First-principles data

According to r2SCAN, monoclinic La4 O9 Y2 (P2_1/c) has a unit cell volume (60 atoms) of 957.6 Å³.
At the PET-OMAD-S (machine-learned potential) level, monoclinic Ge2 Mo1 Si4 W2 (Cm) shows a unit cell volume (Z = 2) of 249.3 Å³.
According to r²SCAN+rVV10, rhombohedral Sc3 Te4 (R3m) has a unit cell volume (hexagonal axes, Z = 3) of 603.3 Å³.
According to LDA, trigonal Ge2 K2 O7 Pb2 (P-3) has a unit cell volume of 217.7 Å³ and a number of formula units Z of 1.
At the PBEsol level, orthorhombic Ge3 Pd1 Pt5 (Amm2) shows a unit cell volume of 272.8 Å³ and a number of formula units Z of 2.
At the r2SCAN level, SnSiO4 (I-4) shows a unit cell volume of 214.5 Å³ and a number of atoms in the cell of 12.
At the PBEsol level, triclinic Be1 Li2 Si1 Te4 (P1) shows a unit cell volume of 451.9 Å³ and a number of formula units Z of 2.
According to r2SCAN, triclinic Bi3 Nb12 O36 W1 (P1) has a unit cell volume (52 atoms) of 669.8 Å³ and a volume per atom of 12.88 Å³.